Calculated properties

- cubic Kr in Fm-3m, at p = 1.5 GPa: r2SCAN+D3(BJ) conduction-band effective mass 0.41 mₑ [experiment: Kr (solid, Fm-3m) at ambient pressure: electron mass = 0.5 m_e (from Wannier series of methyl iodide impurity, impurity absorption spectra)]
- CsTcF6 in R-3m: r²SCAN atomic volume 19 A^3/atom
- cubic IrNaK$_2$O$_6$ in Fm-3m: r2SCAN shifted to the HSE06 gap static index of refraction (electronic only) 2.68, clamped-ion dielectric permittivity ε(∞) 7.19, index of refraction n for 589 nm light 4.02, optical absorption edge at 1 μm⁻¹ (direct transitions only) 1.57 eV, theoretical absorption onset energy minus bandgap 0.33 eV, optical absorption edge at 10 μm⁻¹ (direct transitions only) 2.20 eV
- trigonal In$_3$Ir$_2$ in P-3m1: BEEF-vdW frequency of the lowest Γ-point optical mode (negative values denote imaginary frequencies) 79.87 cm^-1
- hexagonal AgCuBa$_2$As$_2$ in P-6m2: r2SCAN+rVV10 theoretical minimum direct band gap 0.39 eV
- monoclinic Ag$_2$SiTe$_3$ in Cc: GW (G0W0 from r2SCAN) theoretical VBM–CBM gap 1.2 eV
- monoclinic AgCaO$_2$ in C2/m: r²SCAN D(E$_F$) 0.025 per eV per atom
- B2 RhAl in Pm-3m, Ti substituting for Al, 1 in 16: r²SCAN density of electronic states g(E) within roughly 0.4 eV on either side of the Fermi level 0.364 states/eV per atom
- trigonal BiMgRaH in P3m1: r2SCAN+rVV10 splitting of the top two valence bands 0.00 eV
- Cs2PdTe2 in Immm: r²SCAN calculated density 5.325 g/cm^3, average nearest-neighbor distance 3.147 Å, lattice parameter along the a axis 4.095 Å, length of lattice vector b 8.438 Å, cell parameter along the c axis 11.32 Å, avg. NN distance at the Te site (2 neighbors) 2.677 Å
- trigonal Ni$_2$AcLaSb$_2$ in P-3m1: r²SCAN D(E$_F$) 0.33 per eV per atom
- La5Ni2Al3 in Cmcm: r²SCAN D(E$_F$) 0.84 per eV per atom